Simulation summary

crystal	space group	functional	result
CaYGa2	Amm2	DFT (r2SCAN)	unscreened plasma energy of free electrons 2.56 eV; least unscreened plasma energy over polarisations 1.19 eV; lowest plasmon 12.84 eV; sunlight absorbed by an opaque piece 49 %; daylight through a 10 nm film 30 %; width of hyperbolic range 0.04 eV
Sc4Mg5Pd2	P2/m	DFT (r2SCAN)	unscreened plasma energy of free electrons 3.22 eV; least unscreened plasma energy over polarisations 2.91 eV; lowest plasmon 11.52 eV; plasmonic quality −ε1/ε2 at 633 nm 0.55; sunlight absorbed by an opaque piece 35 %; daylight through a 10 nm film 35 %
intermetallic LaAu4Ga4	P4_2/nmc, No. 137	DFT (r2SCAN)	unscreened plasma energy of free electrons 4.58 eV; least unscreened plasma energy over polarisations 3.92 eV; lowest plasmon 12.21 eV; plasmonic quality −ε1/ε2 at 633 nm 0.32; sunlight absorbed by an opaque piece 33 %; daylight through a 10 nm film 18 %
palladium gallium arsenide Pd8Ga2As	C2/m, No. 12	DFT (r2SCAN)	unscreened plasma energy of free electrons 3.66 eV; least unscreened plasma energy over polarisations 3.04 eV; plasmonic quality −ε1/ε2 at 633 nm 0.14; sunlight absorbed by an opaque piece 40 %; daylight through a 10 nm film 27 %; width of hyperbolic range 0.00 eV
Ni6AsP	Amm2, No. 38	DFT (r2SCAN)	unscreened plasma energy of free electrons 4.04 eV; least unscreened plasma energy over polarisations 3.42 eV; lowest plasmon 19.47 eV; plasmonic quality −ε1/ε2 at 633 nm 0.15; sunlight absorbed by an opaque piece 41 %; daylight through a 10 nm film 30 %
LaMg4Ag	P-62m	DFT (r2SCAN)	unscreened plasma energy of free electrons 3.20 eV; least unscreened plasma energy over polarisations 2.35 eV; lowest plasmon 10.47 eV; plasmonic quality −ε1/ε2 at 633 nm 0.71; sunlight absorbed by an opaque piece 33 %; daylight through a 10 nm film 30 %
hafnium copper silicide Hf4CuSi4	C2/m, No. 12	DFT (r2SCAN)	unscreened plasma energy of free electrons 3.35 eV; least unscreened plasma energy over polarisations 3.19 eV; lowest plasmon 18.95 eV; sunlight absorbed by an opaque piece 47 %; daylight through a 10 nm film 24 %; width of hyperbolic range 0.00 eV
Th2ScNi2	P4/mbm	DFT (r2SCAN)	unscreened plasma energy of free electrons 3.53 eV; least unscreened plasma energy over polarisations 3.10 eV; lowest plasmon 13.58 eV; plasmonic quality −ε1/ε2 at 633 nm 0.25; sunlight absorbed by an opaque piece 36 %; daylight through a 10 nm film 21 %
titanium molybdenum boride Ti3Mo3B4	Amm2, No. 38	DFT (r2SCAN)	unscreened plasma energy of free electrons 3.86 eV; least unscreened plasma energy over polarisations 2.98 eV; lowest plasmon 22.70 eV; sunlight absorbed by an opaque piece 44 %; daylight through a 10 nm film 17 %; width of hyperbolic range 0.00 eV
BaAuBi3	Pmn21	r2SCAN+rVV10	unscreened plasma energy of free electrons 2.93 eV; least unscreened plasma energy over polarisations 2.86 eV; lowest plasmon 10.77 eV; plasmonic quality −ε1/ε2 at 633 nm 0.07; sunlight absorbed by an opaque piece 43 %; daylight through a 10 nm film 24 %
LaY2Cu2Al7	R-3m	DFT (r2SCAN)	unscreened plasma energy of free electrons 3.78 eV; least unscreened plasma energy over polarisations 3.40 eV; lowest plasmon 14.26 eV; sunlight absorbed by an opaque piece 41 %; daylight through a 10 nm film 16 %; width of hyperbolic range 0.00 eV
intermetallic TaNb2Zn	P4/mmm, No. 123	DFT (r2SCAN)	unscreened plasma energy of free electrons 4.83 eV; least unscreened plasma energy over polarisations 4.29 eV; lowest plasmon 19.57 eV; plasmonic quality −ε1/ε2 at 633 nm 0.12; sunlight absorbed by an opaque piece 37 %; daylight through a 10 nm film 18 %
intermetallic La6RhPd5	Immm, No. 71	DFT (r2SCAN)	unscreened plasma energy of free electrons 4.82 eV; least unscreened plasma energy over polarisations 4.51 eV; lowest plasmon 10.78 eV; sunlight absorbed by an opaque piece 45 %; daylight through a 10 nm film 22 %; width of hyperbolic range 0.00 eV
CoRhSb2	P-3m1	DFT (r2SCAN)	unscreened plasma energy of free electrons 4.74 eV; lowest plasmon 17.92 eV; plasmonic quality −ε1/ε2 at 633 nm 0.20; sunlight absorbed by an opaque piece 43 %; daylight through a 10 nm film 35 %; mean interband ε2 from 800 to 2500 nm 33
intermetallic ScAg2In	P6_3/mmc, No. 194	DFT (r2SCAN)	unscreened plasma energy of free electrons 4.08 eV; least unscreened plasma energy over polarisations 3.29 eV; lowest plasmon 10.75 eV; sunlight absorbed by an opaque piece 44 %; daylight through a 10 nm film 26 %; width of hyperbolic range 0.00 eV
intermetallic Y3Cu4Zn2	Amm2, No. 38	DFT (r2SCAN)	unscreened plasma energy of free electrons 4.23 eV; least unscreened plasma energy over polarisations 3.25 eV; lowest plasmon 13.03 eV; plasmonic quality −ε1/ε2 at 633 nm 0.10; sunlight absorbed by an opaque piece 36 %; daylight through a 10 nm film 30 %